{"compound": "ordered PuIn0.5Ga0.5", "space_group": "P4/mmm", "method": "DFT (LDA)", "volume of the unit cell (4 atoms) [Å³]": 83.00}
{"compound": "VPt2Ni", "space_group": "F222", "method": "DFT (PBEsol)", "conventional cell volume (Z = 4) [Å³]": 212.4, "volume per atom [Å³]": 13.28}
{"compound": "33R-SiC", "method": "PET-OMat-S (machine-learned potential)", "volume of the conventional unit cell (hexagonal axes) [Å³]": 692.2, "number of atoms in the cell": 66, "volume per atom [Å³]": 10.49}
{"compound": "Mn6O5F7", "space_group": "P1", "method": "r2SCAN+U", "volume of the unit cell (18 atoms) [Å³]": 205.9}
{"compound": "SnMoGe2", "space_group": "Pmc21", "method": "PET-OMat-S (machine-learned potential)", "unit cell volume [Å³]": 169.0, "number of formula units Z": 2}
{"compound": "CoFe", "space_group": "P-6m2", "method": "EAM (force field)", "unit-cell volume [Å³]": 22.52, "number of formula units Z": 1, "volume per atom [Å³]": 11.26}
{"compound": "NaSrHgBi", "space_group": "F-43m", "method": "hybrid DFT (HSE06)", "unit cell volume (16 atoms) [Å³]": 497.3, "volume per atom [Å³]": 31.08}
{"compound": "zinc-blende InSb", "space_group": "F-43m", "method": "r2SCAN+rVV10", "volume of the conventional unit cell [Å³]": 277.1, "number of formula units Z": 4}